DFT results

PBE0 predicts that Na2SiO3 [Cmc21] has a calculated minimum direct band gap of 6.75 eV.
HSE06 predicts that orthorhombic IrBiCa2O8 [Cmmm] has a calculated minimum direct band gap of 1.53 eV, a calculated E_gap with SO coupling of 1.26 eV and a calculated direct band gap with SOC of 1.44 eV.
HSE06 gives CaHg3As6O18Br2 [P1] a calculated minimum direct band gap of 2.90 eV.
HSE06 gives H5As3O10 [P-1] a calculated minimum direct band gap of 5.57 eV and a calculated E_gap with SO coupling of 5.54 eV.